Simulation summary

| Crystal | Space group | Theory | Result |
|---|---|---|---|
| NbTiS4 | Pmn21 | DFT-PBE | cell volume (Z = 2) 235.2 Å³ |
| triclinic InGa3Al2As2Sb4 | P1, no. 1 | DFT (r2SCAN) | unit cell volume 334.0 Å³; number of atoms in the cell 12 |